First-principles data

Formula; Space group; Theory; Remark; Result
cadmium tetraiodomercurate(II) (HgCdI4); I-4; DFT (r2SCAN); -; conventional cell volume (12 atoms) 520.8 Å³
A15 trichromium silicide; -; DFT (r2SCAN); -; "unit cell volume (8 atoms) 91.68 Å³; volume per atom 11.46 Å³"
Ni3BiO6; C2; r²SCAN+U+rVV10; -; "volume of the unit cell 228.8 Å³; number of formula units Z 2"
cadmium(II) telluride (CdTe); -; bond-order (force field); -; "conventional cell volume 272.7 Å³; number of atoms in the cell 8; volume per atom 34.09 Å³"
Zr2VZn; P4/mmm; DFT (r2SCAN); -; volume of the conventional unit cell (4 atoms) 75.84 Å³
ZnMgSSe; I2_12_12_1; PET-OMat-S+D3(BJ) (machine-learned potential); -; unit-cell volume (16 atoms) 359.8 Å³
lead zirconate titanate 50/50 (Pb2ZrTiO6); Pmm2; DFT (PBEsol); -; cell volume (10 atoms) 135.6 Å³
Sn2CrHf6; P-62m; DFT (PBEsol); -; "conventional cell volume 183.0 Å³; number of formula units Z 1"
Au4Cr; C2/m; DFT (PBEsol); -; "volume of the unit cell 164.6 Å³; number of atoms in the cell 10; volume per atom 16.46 Å³"
orthorhombic terbium manganite; -; MS2; -; "conventional cell volume 224.8 Å³; number of atoms in the cell 20"
PoS2; P-1; SCAN+rVV10; -; unit cell volume (3 atoms) 80.57 Å³
Sn3HgCs2S8; P2_12_12_1; B3LYP; it relaxed far from the starting structure; unit cell volume (56 atoms) 2097 Å³
cubic strontium titanium trioxide; Pm-3m; PET-OMAD-S (machine-learned potential); -; "unit cell volume 58.85 Å³; number of atoms in the cell 5"
Al2PSb; P-4m2; SCAN; -; "cell volume (4 atoms) 97.93 Å³; volume per atom 24.48 Å³"
AlGa2AgLa; I-4m2; SG4; -; "unit cell volume 198.6 Å³; number of formula units Z 2"
WScB2; P2/c; DFT (r2SCAN); -; volume of the unit cell (Z = 4) 179.0 Å³